First-principles data

Within hybrid DFT (HSE06), Cu₂LuO₄ in I4₁/a, tetragonal is found to have a sizes of the largest moments within atomic spheres (Cu) of 0.70 μB.
Within DFT (r2SCAN), NiInC in Pm (remark: the magnetic order is undecided) is found to have a largest atomic moment of 0.32 μB, a magnetisation of 0.00 T, a size of the spin polarisation at Fermi level of 0.00 % and a lead of parallel spins over the best other order of -3 meV per magnetic atom.
C6H6ClNO2S in Cc was studied in r²SCAN+rVV10, where its electron mass (at 2° from c) equals 3.0 m_e and its electron mass (at 2° from the normal to the bc plane) equals 31 m_e.
Ga₉Tl₃O₂S₁₃ in P6̄, hexagonal was studied in DFT (r2SCAN), where its rms displacement at 298 K (S, c) equals 0.151 Å and its rms displacement at 298 K (S, perpendicular to c) equals 0.119 Å.